Computed values

Compound & Space group & Case & Method & Remark & Result & measured \\
\hline
triclinic C$_{12}$H$_{16}$Cl$_2$N$_2$Si & #2 & - & r2SCAN+rVV10 & - & E$_{hull}$ 190 meV atom⁻¹; E$_{coh}$ 4.64 eV atom⁻¹; density 1.48 g/cc & - \\
tetragonal Nb$_2$SrKO$_6$ & #123 & spin-orbit: if heavy & isotropic Eliashberg theory in r2SCAN & - & superconducting transition temperature from isotropic Eliashberg theory 0.0 K & - \\
huntite-type TbAl$_3$B$_4$O$_{12}$ & - & - & DFT (r2SCAN) & 4f moments left out & magnetic moment 0.00 μB/atom & - \\
rhombohedral Y$_4$Ba$_3$O$_9$ & #155 & - & DFT (r2SCAN) & - & G 50 GPa; Young modulus 131 GPa & - \\
C5H5BrClN & Pca21 & at 0.5 GPa & DFT (LDA) & - & calculated bandgap energy 2.68 eV & - \\
monoclinic SbO$_2$F & #9 & - & DFT (r2SCAN) & - & hole mass 12° off the c-axis 4.0 m_0; effective mass of holes at 12° to the bc-plane normal 8.1 m_0; m$_h$* along b 10 m_0 & - \\
K₆ZnF₁₂ & R3̄ & - & DFT (r2SCAN) & - & Zn NQCC (absolute value) 1.92 MHz; maximum zinc nuclear quadrupole resonance (NQR) frequency 0.576 MHz & - \\
rhombohedral ordered Ga$_{0.25}$Al$_{0.75}$As$_{0.25}$Sb$_{0.75}$ & #160 & - & hybrid DFT (HSE06) & - & calculated bandgap energy 0.86 eV & - \\
monoclinic WZnO$_4$ & #13 & - & mBJ & - & calculated smallest direct gap 3.904 eV & - \\
HfZrTiO6 & I4mm & - & hybrid DFT (HSE06) & - & calculated bandgap energy 2.89 eV & - \\
orthorhombic InSb & #63 & at a pressure of 1 GPa & hybrid DFT (HSE06) & - & calculated bandgap energy 0.00 eV & InSb (zincblende, F-43m) at ambient pressure: band gap 0.17 eV (300 K) \\
tetragonal CaHI & #129 & electron transport & r2SCAN + SOC & - & thermopower at 900 K for a doping level of 1e+18 cm⁻³ -641 μV/K; thermopower at 900 K for a doping level of 1e+19 cm⁻³ -444 μV/K; thermopower at 900 K for a doping level of 1e+20 cm⁻³ -256 μV/K; thermopower at 900 K for a doping level of 1e+21 cm⁻³ -121 μV/K & - \\
AgAuAl2O4 & P-6m2 & - & DFT (r2SCAN) & - & G 68.3 GPa; Young modulus 182 GPa; Poisson's ratio 0.34; density 7.93 g/cc; inverse volume compressibility 181 GPa; universal elastic anisotropy index 5.0 & - \\
MoSe$_2$ (0001) (P6$_3$/mmc)/BN (110) (F$\bar{4}$3m) interface & - & - & r2SCAN+rVV10 & - & ideal work of separation 0.341 J/m²; shortest interatomic distance across the interface 3.27 Å; interface dipole 0.00537 eV & - \\
tetragonal BaLi$_2$SiS$_4$ & #121 & at 600 kelvin & DFT (r2SCAN) & - & 50% thermal conductivity accumulation frequency 48 cm-1; 90% thermal conductivity accumulation frequency 142 cm-1 & - \\
YWB4 & Pbam & - & DFT (r2SCAN) & - & direction-averaged coefficient of linear thermal expansion (CLTE) at 300 K 5.1 ×10⁻⁶ K⁻¹; mean coefficient of linear thermal expansion from 300 to 1000 K 6.7 ×10⁻⁶ K⁻¹; fully quasi-harmonic thermal expansion coefficient at 300 K 5.2 ×10⁻⁶ K⁻¹; Gruneisen constant at 300 K 1.33; thermal pressure coefficient γ$_V$ at 300 K 3.4 MPa/K; zero-point volume expansion 0.75 % of volume & - \\